First-principles data

| Compound | Space group | Method | Result |
|---|---|---|---|
| Ta2Ru3Sn2 | R3m, no. 160 | r2SCAN meta-GGA | Ru–Sn nearest-neighbor distance 2.65 angstrom; Ta–Ru nearest-neighbor distance 2.67 angstrom |
| Ba2(C3O3N3)(OCN) | P-1, no. 2 | r2SCAN meta-GGA | C–N nearest-neighbor distance 1.18 angstrom; C–O nearest-neighbor distance 1.22 angstrom; Ba–O nearest-neighbor distance 2.70 angstrom |